Crystal; Space group; Theory; Result
Ca3PtIn5; P-62m; r²SCAN; "bare plasma frequency ω_pl 3.90 eV; √⟨v_F²⟩ 6.35 ×10⁵ m/s; ρ_0 × λ 21.6 ×10⁻¹⁶ Ω m²; minimum plasma energy ħω_p 2.86 eV; max. plasma freq. 5.42 eV; resistivity–mean free path product along the best axis 11.6 ×10⁻¹⁶ Ω m²"
Ag2Co2US6; C2/m; r²SCAN; mean atomic volume 18.2 Å3/atom